Crystal; Space group; Case; Method; Remark; Binding energy (positive if they attract) (Fermi level at the valence band's top) [eV]; Binding energy (positive if they attract) (Fermi level at mid-gap) [eV]; Binding energy (positive if they attract) (Fermi level at the conduction band's bottom) [eV]; Binding energy (positive if they attract) (between neutral defects) [eV]
zinc-blende SiGe; F-43m; C on Si's site next to Sn on Ge's site, an ordered alloy; HSE06; "C_Si–Sn_Ge(0) can rearrange into a lower defect; C_Si(0) can rearrange into a lower defect; Sn_Ge(0) can rearrange into a lower defect"; 0.35; 0.35; 0.35; 0.35